DFT results

compound & space group & method & calculated electronic band gap [eV] \\
\hline
K4Mg3F10 & I4/mmm & r²SCAN & 7.7 \\